First-principles data

LuPd3 (Pm-3m) by PET-OMat (a learned potential that was trained on PBE), at its own relaxed structure and not DFT's => ΔHf -0.93 eV/atom
In₄N₃As (P3m1, no. 156) by PET-OMat-S (machine-learned potential) => ΔHf 0.11 eV/atom
Gd₂CuO₄ (I4/mmm, no. 139) by DFT (PBEsol) => ΔHf -2.71 eV/atom
KBa3US6 (R-3c) by r2SCAN+rVV10 => ΔHf -2.16 eV/atom
Tm3Ru2Ge3 (Cmcm) by r2SCAN meta-GGA => ΔHf -0.87 eV/atom
CrPd₄Au₃ (I4/mmm, no. 139) by TM => ΔHf -0.08 eV/atom
PdCo₈ (I4/mmm, no. 139) by r2SCAN meta-GGA => ΔHf 0.01 eV/atom
BaCdAlF₇ (P2₁/c, no. 14) by r2SCAN meta-GGA => ΔHf -3.60 eV/atom
ZrNiSi₂ (P4/nmm, no. 129) by r2SCAN meta-GGA => ΔHf -0.68 eV/atom
Hf3SiO8 (I-42m) by SevenNet-0 (machine-learned potential) => ΔHf -3.35 eV/atom
baryte (BaSO₄) by vdW-DF-cx => ΔHf -2.36 eV/atom; vs measured: formation enthalpy -1473.2 kJ/mol, or -2.5448 eV/atom (298 K)
In₄AsS₃ (I4/mmm, no. 139) by r2SCAN meta-GGA => ΔHf -0.51 eV/atom
Ta₃SnC (Cmcm, no. 63) by DFT (PBEsol) => ΔHf -0.35 eV/atom
LiCeZrN₃ (P2₁/m, no. 11) by r2SCAN meta-GGA => ΔHf -1.48 eV/atom
Sr₄BiSe₂I (P2/m, no. 10) by r2SCAN+rVV10 => ΔHf -1.89 eV/atom
NiRh₄Bi₅ (P6₃/mmc, no. 194) by r2SCAN+rVV10 => ΔHf -0.16 eV/atom